Calculated properties

| compound | theory | result |
|---|---|---|
| Ruddlesden-Popper Ca₃Ti₂O₇ (110) on a trigonal SiO₂ (101̄0) substrate | r²SCAN+rVV10 | shortest interfacial contact distance 1.62 angstrom |
| Fm-3m Rh2P(110) on Pnnm InS(100) | r²SCAN+rVV10 | shortest interfacial contact distance 2.42 angstrom; interfacial dipole energy -0.94 eV |
| Im-3m Mo(110) on Fd-3m Ge(110) | r²SCAN+rVV10 | shortest interfacial contact distance 2.48 angstrom; interfacial dipole energy -0.16 eV |
| hexagonal Cr₂AlC (101̄0) on a cubic PbS (100) substrate | r²SCAN+rVV10 | shortest interfacial contact distance 2.20 angstrom |
| fcc Al (110) on an orthorhombic Ca₃GeO (121) substrate | r²SCAN+rVV10 | shortest interfacial contact distance 2.71 angstrom; interfacial dipole energy 1.84 eV |
| α2-Ti₃Al (202̄1) on a loellingite FeAs₂ (010) substrate | r²SCAN+rVV10 | shortest interfacial contact distance 2.40 angstrom; interfacial dipole energy -0.736 eV |
| tetragonal YSi₂ (001) on a tetragonal CdZnTe₂ (001) [zincblende (100)] substrate | r²SCAN+rVV10 | shortest interfacial contact distance 2.42 angstrom; interfacial dipole energy -0.17 eV |
| P6/mmm YSi2(10-11) on P-4m2 InGaSb2(100) [zincblende (110)] | r²SCAN+rVV10 | shortest interfacial contact distance 2.45 angstrom; interfacial dipole energy -0.40 eV |
| Fm-3m Pt(111) on P-3m1 MgO2H2(0001) | r²SCAN+rVV10 | shortest interfacial contact distance 2.28 angstrom; interfacial dipole energy 1.30 eV |
| fcc Pt (100) on a hexagonal GaN (101̄0) substrate | r²SCAN+rVV10 | shortest interfacial contact distance 2.06 angstrom; interfacial dipole energy 0.677 eV |
| hexagonal Ru (0001) on a monoclinic Nb₂O₅ (100) substrate | r²SCAN+rVV10 | shortest interfacial contact distance 2.03 angstrom; interfacial dipole energy -0.14 eV |
| Cmcm TiSi2(021) on F-43m CdSe(110) | r²SCAN+rVV10 | shortest interfacial contact distance 2.33 angstrom; interfacial dipole energy 0.33 eV |
| hexagonal LaZn₅ (101̄0) on an orthorhombic AlInN₂ (010) [wurtzite (10-10)] substrate | r²SCAN+rVV10 | shortest interfacial contact distance 2.30 angstrom; interfacial dipole energy -1.17 eV |
| P-6m2 WC(10-10) on P212121 As2O5(100) | r²SCAN+rVV10 | shortest interfacial contact distance 1.31 angstrom; interfacial dipole energy -0.668 eV |
| hexagonal WC (101̄0) on a cubic antiperovskite Ca₃PN (100) substrate, coincidence cell 2 | r²SCAN+rVV10 | shortest interfacial contact distance 1.24 angstrom; interfacial dipole energy 3.23 eV |
| orthorhombic HfSi (110) on a cubic C (100) substrate, coincidence cell 3 | r²SCAN+rVV10 | shortest interfacial contact distance 1.97 angstrom; interfacial dipole energy -1.13 eV |
| hcp Lu (101̄0) on a cubic Si (100) substrate | r²SCAN+rVV10 | shortest interfacial contact distance 2.74 angstrom; interfacial dipole energy -0.958 eV |
| cubic MgAl₂O₄ (100) on a cubic Si (110) substrate, coincidence cell 3 | r²SCAN+rVV10 | shortest interfacial contact distance 1.68 angstrom |
| orthorhombic InPO₄ (001) on a hexagonal WSe₂ (0001) substrate | r²SCAN+rVV10 | shortest interfacial contact distance 2.78 angstrom |
| cubic YPt₃ (111) on an orthorhombic SrZnO₂ (001) substrate | r²SCAN+rVV10 | shortest interfacial contact distance 2.19 angstrom; interfacial dipole energy 0.990 eV |
| Im-3m Ta(100) on I41md NbP(001) | r²SCAN+rVV10 | shortest interfacial contact distance 2.66 angstrom |
| I-42d ZnSiAs2(100) on P-4m2 AlGaAs2(001) [zincblende (100)], fit 4 | r²SCAN+rVV10 | shortest interfacial contact distance 2.41 angstrom; dipole at the interface -0.21 eV |
| CaFe2O4-type SrY₂O₄ (001) on a SiO₂ (100) (P4₁2₁2) substrate | r²SCAN+rVV10 | shortest interfacial contact distance 1.59 angstrom |
| Pm-3m AuZn(110) on P42/nmc HfO2(100) | r²SCAN+rVV10 | shortest interfacial contact distance 2.01 angstrom; interfacial dipole energy 1.42 eV |
| cubic ZrIr₃ (110) on a monoclinic Ba₃As₁₄ (010) substrate | r²SCAN+rVV10 | shortest interfacial contact distance 2.32 angstrom; interfacial dipole energy -0.0882 eV |
| I4/mmm In(001) on Fm-3m RbI(100) | r²SCAN+rVV10 | shortest interfacial contact distance 3.39 angstrom; interfacial dipole energy 0.595 eV |
| rhombohedral Pt₂Te₃ (0001) on a rhombohedral CaSnF₆ (011̄2) substrate | r²SCAN+rVV10 | shortest interfacial contact distance 2.88 angstrom; interfacial dipole energy 0.55 eV |
| fcc Ag (110) on a rhombohedral TlBiS₂ (101̄4) substrate | r²SCAN+rVV10 | shortest interfacial contact distance 2.53 angstrom; interfacial dipole energy 0.469 eV |
| hexagonal HfB₂ (101̄1) on an orthorhombic BaSi₂O₅ (100) substrate | r²SCAN+rVV10 | shortest interfacial contact distance 2.16 angstrom; interfacial dipole energy 3.25 eV |
| Fm-3m NiSi2(110) on Pnma CaZrO3(010) | r²SCAN+rVV10 | shortest interfacial contact distance 1.69 angstrom; interfacial dipole energy 1.34 eV |
| R-3m Ca2AsI(10-14) on Fd-3m Si(100), fit 2 | r²SCAN+rVV10 | shortest interfacial contact distance 2.40 angstrom; interfacial dipole energy -1.39 eV |
| cubic LaS (100) on a rhombohedral Bi₂Se₃ (0001) substrate | r²SCAN+rVV10 | shortest interfacial contact distance 2.93 angstrom; interfacial dipole energy -2.73 eV |